Simulation summary

With r2SCAN with HSE06 band edges, we obtain for a Mo monovacancy in triclinic MgMo$_{3}$S$_{4}$ [P$\bar{1}$, #2] (site 2i at 0.46 0.1 0.77, in the growth that favours it most) (remark: further charges may be stable) a formation energy at the VBM for charge state 0 of 2.14 eV, a formation energy at the VBM for charge state -1 of 2.96 eV, a formation energy at the VBM for charge state -2 of 4.43 eV and a formation energy at the VBM for charge state -3 of 6.32 eV.
Calculations on orthorhombic PdRhCo$_{3}$ [Cmmm, #65] with LDA (remark: doubtful: it includes the strain energy of another functional's geometry) yield a formation energy of 0.1 eV/atom.
Calculations on a Cr dopant on a Li site in monoclinic Li$_{2}$In$_{2}$SiSe$_{6}$ [Cc, #9] (site 4a at 0 0.1 0, in the growth that favours it most) with r2SCAN+rVV10 with HSE06 band edges yield a formation energy at the VBM for charge state -3 of 9.73 eV.
With r2SCAN+rVV10 with HSE06 band edges, we obtain for Pnma CaTiO3(100) on P42/mnm TiO2(100) a valence band offset ΔE$_{v}$ (positive if lower in TiO$_{2}$) of -0.830 eV and a conduction band offset ΔE$_{c}$ (positive if lower in TiO$_{2}$) of -0.278 eV.
With r2SCAN, we obtain for K2Ni2ZrS4 [P-1] a main component V$_{zz}$ of the EFG tensor at K of -1.88 ×10²¹ V/m², an EFG asymmetry (K) of 0.16, a K quadrupolar coupling magnitude of 2.74 MHz, a highest-frequency K NQR line of 1.38 MHz, a main component V$_{zz}$ of the EFG tensor at Ni of 6.52 ×10²¹ V/m² and an EFG asymmetry (Ni) of 0.07.
Calculations on the MoTe$_{2}$(0001) (P6$_{3}$/mmc)/PtF$_{4}$(010) (Fdd2) interface with r2SCAN+rVV10 yield an interface separation energy of 0.62 J/m^2, a shortest interatomic distance across the interface of 2.76 angstrom and an interface dipole (ID) of -4.54 eV.
Calculations on trigonal Rb$_{5}$Na$_{2}$Er$_{3}$(IO$_{3}$)F$_{15}$ [P3m1, #156] (gap: G0W0) with the Bethe-Salpeter equation (on r2SCAN's bands) yield a BSE binding energy of the lowest singlet exciton of 2.223 eV, a splitting between the lowest singlet and the lowest bright exciton of 0.000 meV, an offset above S$_{1}$ of the lowest singlet exciton that is not optically dark of 0.000 meV, a total oscillator strength of the first bright excitonic transition of 0.51 per nm³, a polarization-maximized oscillator strength of the lowest bright excitonic transition of 0.8 per nm³ and an E(S$_{1}$) − E(T$_{1}$) of 1075.2 meV.
Calculations on orthorhombic CsK$_{2}$AuO$_{2}$ [Pnma, #62] with r2SCAN yield a vibrational free energy F$_{vib}$ at T = 50 K of 31 meV atom⁻¹, a vibrational free energy F$_{vib}$ at T = 100 K of 25 meV atom⁻¹, a vibrational free energy F$_{vib}$ at T = 200 K of 0.0 meV atom⁻¹, a vibrational free energy F$_{vib}$ at T = 298 K of -34 meV atom⁻¹, a vibrational free energy F$_{vib}$ at T = 600 K of -184 meV atom⁻¹ and a vibrational free energy F$_{vib}$ at T = 1000 K of -440 meV atom⁻¹.
As measured, KMnF3 (Pm-3m) has a C44 of 25.6 GPa (perovskite, single crystal, 298 K, Brillouin light scattering). Calculations on cubic KMnF$_{3}$ with LAK yield an elastic constant C$_{33}$ of 130 GPa, an elastic constant C$_{44}$ of 25.6 GPa and an elastic constant C$_{66}$ of 25.6 GPa.
With DD-RSH-CAM, we obtain for trigonal Cs$_{6}$OTe$_{2}$ [P$\bar{3}$m1, #164] a calculated bandgap of 3.4 eV.
Calculations on tetragonal Cu$_{5}$WSi$_{4}$ [P4/mmm, #123] with BLYP yield a cell volume per atom of 14 Å3/atom.
Calculations on tetragonal CaCu$_{4}$P$_{3}$ [P4/mmm, #123] with r2SCAN yield a R(450 nm) of 40 %, a R(550 nm) of 34 %, a R(633 nm) of 32 % and a R(650 nm) of 32 %.
With r2SCAN, we obtain for Y4PdAl [F-43m] an orbital-resolved DOS at E$_{F}$ for Pd 4d (eV⁻¹ per Pd atom) of 0.14 and an orbital-resolved DOS at E$_{F}$ for Al 3p (eV⁻¹ per Al atom) of 0.37.
Calculations on monoclinic Ba$_{2}$Pd$_{6}$AgGe [C2/m, #12] with r2SCAN yield a plasma frequency ω$_{p}$ of 3.19 eV, a square root of the mean-square Fermi velocity of 5.16 ×10⁵ m/s, an electrical resistivity times electron MFP of 25.7 ×10⁻¹⁶ Ω m², a plasma frequency along the direction where it is lowest of 2.68 eV, an ω$_{p}$,max of 3.60 eV and a product of resistivity and electron mean free path along the most favourable axis of 20.2 ×10⁻¹⁶ Ω m².
Calculations on Y5Ir2In [I4/mcm] with r2SCAN (remark: metallic, and in good metals electrons carry most of the heat) yield a B/G ratio of 2.69, a longitudinal sound velocity of 3.58 km s⁻¹, a speed of sound (transverse waves) of 1.79 km s⁻¹, an average speed of sound of 2.00 km s⁻¹, a Θ$_{D}$ of 202 K and a minimum lattice thermal conductivity κ$_{min}$ of 0.46 W m-1 K-1.
With r2SCAN and r2SCAN+rVV10, we obtain for cubic ordered Cd$_{0.25}$Zn$_{0.75}$Te [P$\bar{4}$3m, #215] (remark: signs depend on the cell's orientation) a linear EO (Pockels) coefficient r$_{41}$ of -4.07 pm/V.
Calculations on tetragonal Sr$_{2}$Au$_{3}$Al$_{4}$Sn [P$\bar{4}$m2, #115] with r2SCAN yield an orbital-resolved DOS at E$_{F}$ for Sr 4d (eV⁻¹ per Sr atom) of 0.46, an orbital-resolved DOS at E$_{F}$ for Au 5d (eV⁻¹ per Au atom) of 0.079, an orbital-resolved DOS at E$_{F}$ for Al 3p (eV⁻¹ per Al atom) of 0.42, an orbital-resolved DOS at E$_{F}$ for Sn 5s (eV⁻¹ per Sn atom) of 0.034 and an orbital-resolved DOS at E$_{F}$ for Sn 5p (eV⁻¹ per Sn atom) of 0.22.
With r2SCAN+U, we obtain for rhombohedral NiGaO$_{3}$ [R3c, #161] a formation energy of -1.5 eV/atom.
With r2SCAN, we obtain for trigonal Cu$_{23}$O$_{12}$ [P$\bar{3}$m1, #164] a cell volume per atom of 13 Å3/atom.
With PBEsol, we obtain for tetragonal CuMg$_{2}$GaS$_{4}$ [I$\bar{4}$, #82] a lowest q = 0 optical phonon frequency ν$_{opt}$ (minus sign if imaginary) of 88.52 cm-1, a one-third of the trace of the high-frequency dielectric tensor of 5.815 and a directionally averaged long-wavelength refractive index of 2.412.
With HSE06, we obtain for Nb2TiMo3 [Cmm2] a density of states within about 0.2 eV of the Fermi energy of 0.795 states/eV per atom.
Calculations on Au(111) on a PtSi(011) substrate with r2SCAN+rVV10 yield a work of interfacial separation per unit area of 2.28 J/m^2, a min(W$_{sep}$, 2γ_metal) of 2.28 J/m^2, a θ$_{c}$ of 30 deg and an interfacial separation of 1.84 angstrom.
Calculations on zinc-blende AlP [F-43m] (-1% biaxial strain in the (110) plane) with SevenNet-0 (machine-learned potential) yield a strain energy of 1.727 meV atom⁻¹ and an average in-plane normal stress (+ tensile, − compressive) of -1.320 GPa.
With r2SCAN, we obtain for orthorhombic La$_{3}$ZnO$_{6}$ [Cmc2$_{1}$, #36] (remark: has imaginary modes; without LO-TO splitting) an ω$_{max}$(Γ) of 551 cm-1.